| crystal | space group | theory | remark | result |
|---|---|---|---|---|
| As3 Ga3 In1 N1 | Pm | r²SCAN | - | unit cell volume 165.5 Å³; number of atoms in the cell 8 |
| Al4 Fe1 Rh1 Y2 | Amm2 | r²SCAN | - | unit cell volume 298.2 Å³; number of atoms in the cell 16; volume per atom 18.64 Å³ |
| Au2 Pd1 Ta1 | Pmmn | vdW-DF | - | unit cell volume (8 atoms) 141.9 Å³ |
| Ge1 O8 Si3 | Cc | PBEsol | - | unit-cell volume 577.7 Å³; number of formula units Z 4 |
| In1 Pb1 | I$\bar{4}$m2 | MACE-MPA-0 (machine-learned potential) | - | unit cell volume 123.1 Å³; number of atoms in the cell 4; volume per atom 30.76 Å³ |
| S1 Te1 | P3$_2$21 | r2SCAN+D4 | - | conventional cell volume (6 atoms) 175.6 Å³; volume per atom 29.27 Å³ |
| O9 V4 | Pnma | r2SCAN+U | - | conventional cell volume 604.2 Å³; number of atoms in the cell 52; volume per atom 11.62 Å³ |
| calcite-type SrCO3 | R-3c | r2SCAN+U | - | unit cell volume (hexagonal axes) 432.3 Å³; number of formula units Z 6; volume per atom 14.41 Å³ |
| N2 V1 Zn1 | R$\bar{3}$m | HSE06 | - | volume of the unit cell (hexagonal axes) 109.6 Å³; number of atoms in the cell 12 |
| B1 Ni1 | Pnma | PBE | - | volume of the unit cell (8 atoms) 64.96 Å³ |
| Al1 Ni1 S7 Y3 | P6$_3$ | PET-OMat-S (machine-learned potential) | not the ground state | volume of the unit cell (Z = 2) 488.5 Å³; volume per atom 20.35 Å³ |
| Cd1 In1 Mg1 Sn1 Sr1 | C2 | PBEsol | - | conventional cell volume 268.6 Å³; number of formula units Z 2; volume per atom 26.86 Å³ |
| ordered Hg$_{0.5}$Cd$_{0.5}$SiAs$_2$ | I$\bar{4}$ | HSE06 | - | cell volume 383.7 Å³; number of atoms in the cell 16 |
| Pd2Mn | Pnma | PBEsol | not the ground state | cell volume 172.3 Å³; number of formula units Z 4 |
| anti-PbCl2-type Rb$_2$Te | - | PET-OMat-S+D3(BJ) (machine-learned potential) | - | conventional cell volume (12 atoms) 538.6 Å³ |
| N1 Na1 Se1 Sr2 | P4/mmm | LDA | - | unit-cell volume (Z = 1) 113.3 Å³ |
| ZrTaSe2Te2 | P-6m2 | rev-vdW-DF2 | - | cell volume V 153.6 Å³; number of formula units Z 1 |
| SiSe2 | P3121 | PBEsol | - | cell volume (Z = 3) 223.0 Å³; volume per atom 24.77 Å³ |
| Ir1 Nb3 Ni2 | Pmma | PBE | - | cell volume 181.3 Å³; number of atoms in the cell 12 |
| Rh7 Zn1 | Fm$\bar{3}$m | HSE06 | - | unit cell volume (32 atoms) 431.4 Å³ |
| Al1 Co1 Fe2 | Immm | r²SCAN | - | cell volume V (Z = 2) 94.64 Å³ |
| Mg3Cu5 | P4/mmm | r²SCAN | - | unit cell volume 113.4 Å³; number of formula units Z 1; volume per atom 14.18 Å³ |
| C1 Hf2 N1 Zr2 | Cmmm | PET-OMat-S (machine-learned potential) | - | cell volume V (12 atoms) 195.2 Å³; volume per atom 16.27 Å³ |
| ilmenite NiTiO3 | R-3 | PBEsol | not the ground state | unit cell volume (hexagonal axes, 30 atoms) 293.7 Å³ |
| Nd1 O2 Rb1 | R$\bar{3}$m | r²SCAN | - | cell volume (hexagonal axes) 226.6 Å³; number of formula units Z 3 |
| IrCuIn4 | P4/mmm | BLYP | - | cell volume (Z = 1) 141.8 Å³ |
| Pd1 Si1 | P2$_1$3 | PET-MAD-S 1.6 (machine-learned potential) | - | cell volume (8 atoms) 113.2 Å³ |
| Au2 F6 O2 | P2$_1$ | r2SCAN+rVV10 | - | cell volume V (Z = 6) 903.0 Å³; volume per atom 15.05 Å³ |
| Mo1 Se1 Te1 | P2$_1$/m | r2SCAN+D4 | - | volume of the conventional unit cell 144.4 Å³; number of formula units Z 2 |
| Mo4 Ta1 W3 | Pmmm | HSE12s | - | unit cell volume 126.2 Å³; number of atoms in the cell 8 |
| Ca4Al6O13 | I-43m | HSE06 | - | cell volume 681.1 Å³; number of atoms in the cell 46 |
| Co3 Fe8 Mn1 Pt4 | P4mm | PBEsol | - | volume of the unit cell (Z = 1) 194.3 Å³ |